According to HSE06, La2FeSn [R3m] (remark: not the ground state; doubtful: it relaxed to a cell whose proportions differ from the given one's by over 8%) has a lowest optical phonon at the zone centre (negative if imaginary) of 66.82 cm⁻¹.